- Mg6Sn2Ge [Immm]: DFT-r2SCAN energy above hull (E_hull) 9 meV atom⁻¹, crystal binding energy relative to isolated atoms 2.58 eV/atom, mass per unit volume 3.46 g cm⁻³, SOC-corrected formation energy -0.282 eV/atom
- Ga2PtTi [P4/mmm]: DFT-r2SCAN Im ε_inter at ħω = 3 eV 14, Im ε_inter at ħω = 5 eV 10
- NiTi2 [I4/mcm]: DFT-r2SCAN real part of the dielectric constant at a wavelength of 633 nm -0.90, imaginary dielectric function ε2(633 nm) 21
- SnAg2Mg(331) surface [Fm-3m]: DFT-r2SCAN work function φ 4.48 eV
- Zn3Ba4Ge5 [P-6m2]: DFT-r2SCAN real part of the dielectric constant at a wavelength of 633 nm 3.9, imaginary dielectric function ε2(633 nm) 14
- Ti5Te4 [I4/m], (101) surface, 6.9 Å film: DFT-HSE06 work function φ 3.69 eV
- SrO (100)/Ca3BN3 (110) heterojunction: r²SCAN+rVV10 with HSE06 band edges hole barrier from SrO into Ca3BN3 -2.84 eV, electron barrier from Ca3BN3 into SrO 0.640 eV
- Cs2MgH4 [Pnma]: DFT-r2SCAN energy above hull (E_hull) 6 meV atom⁻¹, crystal binding energy relative to isolated atoms 2.10 eV/atom, mass per unit volume 2.99 g cm⁻³
- Al4C3 (0001) grown on Cu2O (111): r²SCAN+rVV10 work of separation 1.67 J/m2, shortest film–substrate distance 1.84 Å, interface dipole barrier -0.90 eV
- Tc2CdSrO8 [I-4]: DFT-r2SCAN ab-plane hole mass 5.2 m_e, c-axis hole effective mass 23 m_e
- BiAg2GeO5 [P-1]: r²SCAN+rVV10 mass per unit volume 7.40 g cm⁻³, decomposition energy ΔEd (compound minus competing phases) 75 meV atom⁻¹, crystal binding energy relative to isolated atoms 4.04 eV/atom
- PaAg2K2Se4 [C2/m]: r²SCAN+rVV10 E_f -1.18 eV/atom
- GaInAg2S4 [I-4]: DFT-r2SCAN cell volume per atom 23.0 Å³/atom
- Al3Mn4W [P4/mmm]: DFT-r2SCAN Fermi-level DOS projected onto W 5d orbitals (per eV per W atom) 0.052, Fermi-level DOS projected onto Mn 3d orbitals (per eV per Mn atom) 0.47, Fermi-level DOS projected onto Al 3p orbitals (per eV per Al atom) 0.10
- ordered Mg1.5Zn3.5Cu [R-3m]: DFT-r2SCAN real part of the dielectric constant at a wavelength of 633 nm -25, imaginary dielectric function ε2(633 nm) 25
- NdNaO2 [I4_1/amd]: DFT-r2SCAN αe 2.18, electron polaron binding energy Ep 132 meV, e⁻ polaron eff. mass 0.63 m_e, Fröhlich polaron coupling constant for holes 5.10, hole polaron stabilization energy 312 meV, averaged LO-phonon energy ELO 58 meV